DFT results

V (110) in contact with tetragonal zirconia-structured HfO2 (101)
functional: r2SCAN+rVV10 with HSE06 band edges
φBn: 1.99 eV

Sc2SbS (R-3m)
functional: MACE-MPA-0 (machine-learned potential)
volume per atom: 21.3 A^3/atom

ErFe2Ge2 (I4/mmm)
functional: r2SCAN meta-GGA
partial DOS of Er 5d states at EF per eV and Er atom: 0.35
partial DOS of Fe 3d states at EF per eV and Fe atom: 0.40
partial DOS of Ge 4s states at EF per eV and Ge atom: 0.015
partial DOS of Ge 4p states at EF per eV and Ge atom: 0.15

HfPd2Au2 (C2/m)
functional: r2SCAN meta-GGA
resistivity–mean free path product along the worst axis: 21.0 ×10⁻¹⁶ Ω m²

ZnHgAs2P2 (C2), C2 ordering, 83% unlike pairs
functional: PET-MAD-S 1.6 (machine-learned potential)
energy measured from that of the C2 ordering with an unlike-pair fraction of 67%: 19.65 meV per atom

SrCa(O2)2 (C2/m), electrons as charge carriers
functional: HSE06 with spin–orbit coupling
(PF/τ)_max (300 K): 24 ×10¹⁰ W/(m K² s)
(PF/τ)_max (600 K): 53 ×10¹⁰ W/(m K² s)
(PF/τ)_max (900 K): 81 ×10¹⁰ W/(m K² s)

cubic GaMo4S8
functional: r2SCAN+D3
E_f: -0.94 eV atom⁻¹

Rb2Zn2F7 (Cmmm)
functional: r2SCAN meta-GGA
minimum zinc–fluorine bond distance d_min: 1.85 angstrom
minimum rubidium–fluorine bond distance d_min: 2.92 angstrom

aluminum selenate (Al2(SeO4)3) (R-3), 600 K
functional: r2SCAN meta-GGA
size of cubic forces relative to harmonic forces in per cent for classical thermal motion: 21
percent 4-phonon contribution to τ⁻¹ of heat-carrying phonons: 29
wave-like tunneling share of κL in percent: 56

TaIrZn (P-62m)
functional: r2SCAN meta-GGA
stiffness coefficient c11: 380 GPa
stiffness coefficient c12: 197 GPa
stiffness coefficient c13: 169 GPa
stiffness coefficient c33: 298 GPa
stiffness coefficient c44: 70.2 GPa

W6O15N (Pm), wavelength: 555, thickness: 200
functional: DFT (PBEsol)
polarization-dependent reflectance difference (555 nm): 38 points

SrPtAl (P4/nmm)
functional: r2SCAN meta-GGA
partial DOS of Sr 4d states at EF per eV and Sr atom: 0.60
partial DOS of Pt 5d states at EF per eV and Pt atom: 0.24
partial DOS of Al 3p states at EF per eV and Al atom: 0.56

Yb2Cu(SO4)2(TeO3)2 (P-1)
functional: r2SCAN meta-GGA
Yb magnetic moment: 0.92 Bohr magnetons
Cu magnetic moment: 0.71 Bohr magnetons

Ba2FeO3Br (P4/nmm)
functional: r2SCAN+U+rVV10 shifted to the HSE06 gap
E_onset (direct absorption, α = 1/μm): 3.94 eV
calculated optical absorption onset relative to Eg: 0.11 eV
E_onset (direct absorption, α = 10/μm): 4.04 eV
direct optical absorption coefficient α at λ = 589 nm: 0.00 per μm
theoretical maximum power conversion efficiency of a 0.5 μm thick solar cell from direct absorption: 0.1 %

CoTaTe5 (Cmcm)
functional: r2SCAN+rVV10
reflectance at 450 nm: 41 %
reflectance at 550 nm: 42 %
reflectance at 633 nm: 44 %
reflectance at 650 nm: 44 %

A-site-ordered perovskite GdCu3Fe4O12
functional: r2SCAN+U
E_hull: 13 meV per atom
theoretical density: 6.31 g cm⁻³